Simulation summary

| Crystal | Symmetry | System | Functional | Remark | Result | expt. |
|---|---|---|---|---|---|---|
| Cs₂S₂O₆ (cesium dithionate) | P6₃mc, hexagonal | - | r²SCAN | - | bulk modulus 15 GPa | Cs2S2O6 (hexagonal): bulk modulus = 14.97 GPa (293 K, adiabatic, Hill average of single-crystal constants, optical) |
| NbNiPtV | Pmmm, orthorhombic | - | r²SCAN | - | density of states at the Fermi energy including spin-orbit interaction 0.71 per eV per atom; cohesive energy per atom with spin-orbit coupling (SOC) 5.60 eV/atom | - |
| film of I4̄2d CuAlTe₂ (110) on F4̄3m CdSe (110) | - | - | r2SCAN+rVV10 with dielectric-dependent hybrid r2SCAN band edges | - | valence band offset Ev(CuAlTe₂) − Ev(CdSe) 1.14 eV | - |
| Ce3PdIn11 | P4/mmm | - | r²SCAN | - | inverse volume compressibility 60.5 GPa | - |
| Cr₂GaMo | Ama2, orthorhombic | - | r²SCAN | - | average Bader charge of Mo -0.17 e; average Bader charge of Cr 0.35 e; average Bader charge of Ga -0.53 e | - |
| B₂CsNbO₆ | Pmn2₁, orthorhombic | V_Cs defect | r2SCAN with HSE06 band edges | further charges may be stable | E_ZPL (electron capture, initial charge 0) 3.59 eV; lattice relaxation energy for electron capture by the 0 charge state 1.72 eV; mean phonon energy ħω for electron capture at q = 0 80 meV; classical nonradiative multiphonon (NMP) barrier for electron capture in charge state 0 0.50 eV; emission peak energy for radiative electron capture in charge state 0 1.86 eV; emission FWHM at room temperature for electron capture in charge state 0 0.91 eV | - |
| amorphous 25La2O3–43.7SrO–21.2ZrO2–10HfO2 (mol%) | - | - | r2SCAN+rVV10 | a learned potential made the glass; this method failed its lab check; its conductivities tend to be low | Allen–Feldman thermal conductivity κAF at T = 600 K 0.785 W/m·K | - |
| As₂CoTi₅ | I4/mcm, tetragonal | - | r²SCAN | - | electron occupation of the 4p subshell per arsenic atom 3.9; occupied As 4p band centre relative to EF -4.18 eV | - |
| NiSnO₃ (nickel stannate) | R3c, rhombohedral | at T = 600 K | r2SCAN+U | - | lattice contribution to the thermal conductivity parallel to a 8.3 W/m·K; lattice thermal conductivity κl in the b direction 8.3 W/m·K; phonon thermal conductivity parallel to c 9.5 W/m·K | - |
| CoRuF6 | P1 | - | HSE | - | calculated band gap Eg 2.48 eV | - |
| amorphous Hf71Zr11Lu10Al8 oxide | - | - | r2SCAN+rVV10 | a learned potential made the glass | average Born effective charge of Al 2.93 e; average Born effective charge of Hf 4.96 e; average Born effective charge of Lu 3.83 e; average Born effective charge of O -2.45 e; average Born effective charge of Zr 5.03 e | - |
| CuGeNO | Pmc2₁, orthorhombic | - | r²SCAN | - | wavenumber shift per unit pressure of the highest-lying mode -3.2 cm-1/GPa; −d ln ω_max/d ln V -0.26; smallest Gruneisen parameter of phonon modes at 50 cm-1 and above -1.0; bulk modulus 74 GPa | - |
| La₄MnOSe₆ | P6₃mc, hexagonal | - | r²SCAN | - | mass-specific heat capacity at room temperature 0.266 J/(g K) | - |
| WSb2O6 | Aea2 | - | r²SCAN | - | electron occupation of the 2p subshell per oxygen atom 4.9; centroid of the occupied O 2p PDOS (E_VBM = 0) -3.27 eV | - |
| MgC₂ (magnesium acetylide) | P4₂/mnm, tetragonal | Ge_Mg defect, 1 out of 16 | PET-OMat-S (machine-learned potential) | - | substitution energy 3.80 eV | - |
| PtHg | P4/mmm | (111) surface | r²SCAN | - | surface energy σ 0.90 J m-2 | - |